1. Ti2PdZn8 (space group C2/m): r²SCAN modulus of rigidity 42.9 GPa, elastic modulus 114 GPa, Poisson's ratio (μ) 0.33, mass density 7.56 g/cm3, bulk modulus B 113 GPa, universal anisotropy index A^U 2.1
2. CaBe2Ge2-type NdNi2As2: r²SCAN critical temperature Tc (Coulomb pseudopotential μ* = 0.10, 4f moments excluded) 1.4 K, critical temperature Tc (Coulomb pseudopotential μ* = 0.16, 4f moments excluded) 0.41 K
3. Cr2IrC (space group R3m): r²SCAN ε1 at 633 nm 4.4, ε″(633 nm) 42
4. Zn3Al4 (space group C2/m): r²SCAN mean atomic volume 15.7 Å³ per atom
5. YZr2Ir3 (space group P4/mmm): r²SCAN plasma frequency 4.62 eV, Fermi-surface rms average of vF 4.56 ×10⁵ m/s, interconnect figure of merit ρλ 11.0 ×10⁻¹⁶ Ω m², lowest Drude plasma frequency 4.28 eV, largest principal value of ωp 4.79 eV, product of resistivity and electron mean free path along the most favourable axis 10.1 ×10⁻¹⁶ Ω m²
6. ZnSc2Se4 (space group Fd-3m), holes: HSE06+SOC absolute Seebeck coefficient S(T = 900 K) at doping level N = 1e+18 cm⁻³ 528 μV/K, absolute Seebeck coefficient S(T = 900 K) at doping level N = 1e+19 cm⁻³ 423 μV/K, absolute Seebeck coefficient S(T = 900 K) at doping level N = 1e+20 cm⁻³ 233 μV/K, absolute Seebeck coefficient S(T = 900 K) at doping level N = 1e+21 cm⁻³ 91 μV/K
7. Cu2(AsO4)Cl (space group P2_1/m), for T = 300 K: r²SCAN median group velocity of heat-carrying phonons along the direction of lowest thermal conductivity 1.5 km s⁻¹, median phonon lifetime (heat-carrying modes, minimum-κ direction) 7.0 ps
8. ScCuGa2 (space group Cmcm): GGA-PBEsol mean atomic volume 15.6 Å³ per atom
9. La2Ni3AgSi4 (space group P-4m2): r²SCAN stiffness matrix element C11 217 GPa, stiffness matrix element C12 58.2 GPa, stiffness matrix element C13 92.4 GPa, stiffness matrix element C33 196 GPa, stiffness matrix element C44 85.6 GPa, stiffness matrix element C66 49.3 GPa
10. Hf2GaN (space group P6_3/mmc): r²SCAN median phonon energy weighted by contribution to the resistivity at 77 K 12 meV
11. BiSe2 (space group C2/m), hole-type charge carriers: r²SCAN+SOC (remark: The undoped crystal's own electrons and holes change the coefficient by 10 μV/K or more up to 10¹⁸ per cm³ at 600 K and up to 10¹⁹ at 900 K, and the second set's often at heavier doping and lower temperature too. Those values hang on the gap, and on giving electrons and holes the same relaxation time. r2SCAN usually makes a gap too narrow. HSE06 gives these bands a gap of 0.99 eV) absolute Seebeck coefficient S(T = 600 K) at doping level N = 1e+18 cm⁻³ 668 μV/K, absolute Seebeck coefficient S(T = 600 K) at doping level N = 1e+19 cm⁻³ 483 μV/K, absolute Seebeck coefficient S(T = 600 K) at doping level N = 1e+20 cm⁻³ 299 μV/K, absolute Seebeck coefficient S(T = 600 K) at doping level N = 1e+21 cm⁻³ 143 μV/K
12. Lu2BiSbO6 (space group R3), (0001)-plane biaxial strain: +0.5%: GGA-PBEsol calculated lowest direct band-gap energy E_dir 3.125 eV
13. FeRu2 (space group Cmcm): r²SCAN maximum on-site magnetic moment 2.75 Bohr magnetons, saturation magnetization 0.00 T, abs(P(EF)) 0.00 %, E(lowest non-FM order) − E(FM) -165 meV per magnetic atom
14. Y2CTe (space group R3m): r²SCAN formation enthalpy -1.04 eV per atom
15. La2Pt3Al4Si (space group P-4m2): r²SCAN mass density 8.51 g/cm3
16. NbRh (space group P2/m): r²SCAN mass density 10.37 g/cm3, E_hull (compound itself excluded from the hull) 18 meV/atom, crystal binding energy relative to isolated atoms 6.35 eV per atom, DOS at the Fermi level 0.97 per eV per atom
17. tetragonal TiAl(001)/hexagonal InN(10-10): r²SCAN+rVV10 smallest cross-interface atomic separation 1.96 angstrom, interfacial dipole shift 0.25 eV
18. Ca3Ni4Si4 (space group I-43m): r²SCAN ε1 at 633 nm -1.7, ε″(633 nm) 20
19. Ca(OH)Br (space group C2/m): r²SCAN+rVV10 hole effective mass along the b axis 0.62 m_e, m*h (8° off [101]) 3.0 m_e, m*h (20° off [10−1]) 12 m_e
20. TlZn2F5 (space group Cmcm): r²SCAN+SOC spin-orbit-induced spin splitting in the valence band 0.00 meV, k-linear spin-splitting coefficient of the valence band 0.00 eV Å, conduction-band spin splitting 0.00 meV, k-linear conduction-band spin-splitting coefficient 0.00 eV Å
21. TiMoN2 (space group P4/mmm): DFT-LDA average DOS within approximately ±0.2 eV of the Fermi level 0.570 states/eV per atom, ⟨vF⟩ 5.520 10⁵ m/s
22. LaAuSn (space group P63/mmc): r²SCAN formation enthalpy -0.94 eV per atom
23. CdIn2SnAs2P2 (space group Fmm2): GGA-PBEsol bulk modulus K 60 GPa
24. Ba2MnO4 (space group I4/mmm): r²SCAN formation enthalpy -2.66 eV per atom
25. PaCmO4 (space group R-3m): r²SCAN minimum Pa–O interatomic distance 2.18 angstrom, closest curium–oxygen separation 2.43 angstrom
26. Ca5Ga5Sn (space group P-6m2): r²SCAN L* 79, CIELAB a* 2, b* -3, CIELAB chroma C* 3
27. WMoO4 (space group P-1), (001) face, O-terminated, with O and Mo beneath: r²SCAN WF 3.93 eV
28. nickelaustinite (CaNi(AsO4)(OH)), for T = 300 K: r²SCAN+U median mean free path of heat carriers 24 nm, median vg (heat carriers) 3.3 km s⁻¹, median lifetime of heat-carrying phonons 6.9 ps
29. Ba5AuZn4 (space group P4/mmm): HSE lowest zone-centre optic mode frequency (negative when imaginary) 26.04 cm^-1
30. Sc4Zr2Pd5Pt (space group C2/m): WC average DOS within approximately ±0.4 eV of the Fermi level 0.610 states/eV per atom
31. C14H6Br2O2 (space group P-1): r²SCANh calculated lowest direct band-gap energy E_dir 2.016 eV
32. ScFe2Pd9 (space group P4/mmm): r²SCAN minimum Fe–Pd interatomic distance 2.72 angstrom, dNN(Pd–Pd) 2.72 angstrom, minimum Sc–Pd interatomic distance 2.76 angstrom